| Formula | Space group | System | measured | Theory | Remark | Result |
|---|---|---|---|---|---|---|
| Ca2 F2 O2 | C2/m | - | - | r²SCAN+rVV10 | - | volume 13 Å³/atom |
| Ca1 Ge3 Mg1 | Pmn2₁ | - | - | DFT (LDA) | - | density of states within about 0.4 eV of the Fermi level 0.276 states/eV per atom |
| Ge1 Ru2 Si1 | Fm3̄m | - | - | optB86b-vdW | - | density of states within about 0.4 eV of the Fermi level 0.203 states/eV per atom |
| Li8 Se6 Th1 | R3̄ | - | - | DFT (r2SCAN) | - | calculated least direct gap slope with log volume 0.35 eV; hydrostatic bulk modulus 37.1 GPa |
| Ca1 O2 S1 Sn1 | P4mm | at 600 K | - | DFT (r2SCAN) | - | lattice thermal conductivity within one 100 nm grain (a) 5.8 W/(m K); lattice thermal conductivity within one 100 nm grain (b) 5.8 W/(m K); lattice thermal conductivity within one 100 nm grain (c) 2.6 W/(m K) |
| I4 Te1 | I4₁/amd | - | a = 16.12, c = 11.2 Å (tetragonal, X-ray diffraction) | B3LYP | it relaxed far from the starting structure | lattice constant a 26.784 Å; lattice constant c 18.040 Å |
| B1 Ba1 Bi1 S4 | C2/m | vacant sulfur site (Va_S), site 4i at 0.34 0 0.95 | - | hybrid DFT (HSE06) | - | transition level above valence band (+2/0) 1.77 eV; transition level below conduction band (+2/0) 1.01 eV; transition level above valence band (0/-2) 1.80 eV; transition level below conduction band (0/-2) 0.98 eV |
| a-HfO₂ | - | fluorine at the oxygen position (F_O) | - | hybrid DFT (HSE06) | this method missed its lab check; a learned potential made the glass; only 2 of 6 sites gave a value | standard deviation over sites of the vertical level above valence band (charge 0 to +1) 0.36 eV |